Calculated properties

We ran PET-OMat-S (machine-learned potential) on Mn<sub>5</sub>Fe (space group No. 65) and found that its cell volume V (Z = 2) is 135.4 Å³.
When LiFe<sub>3</sub>Ni<sub>12</sub> (space group No. 229) is calculated with DFT-r2SCAN, the cell volume V (Z = 2) is 344.0 Å³.
When Fe<sub>2</sub>Co<sub>3</sub>Ge (space group No. 12) is calculated with DFT-PBEsol, the cell volume V (12 atoms) is 133.3 Å³.
When ordered Cd<sub>0.2</sub>Zn<sub>0.8</sub>S (space group No. 156) is calculated with HSE06+D3, the cell volume V is 404.4 Å³, the number of atoms in the cell is 20 and the volume per atom is 20.22 Å³.
When 3R-GaSe is calculated with vdW-DF-cx, the cell volume V (hexagonal axes) is 302.7 Å³ and the number of atoms in the cell is 12.
When Sc<sub>2</sub>Co<sub>2</sub>RuIr (space group No. 12) is calculated with MACE-MPA-0 (machine-learned potential), the cell volume V is 181.9 Å³ and the number of formula units Z is 2.
We ran DFT-HSE06 on wolframite-type GaNbO<sub>4</sub> and found that its cell volume V (12 atoms) is 126.6 Å³ and its volume per atom is 10.55 Å³.
We ran DFT-r2SCAN on ScZr<sub>2</sub>NbN<sub>4</sub> (space group No. 194) and found that its cell volume V (Z = 2) is 183.8 Å³.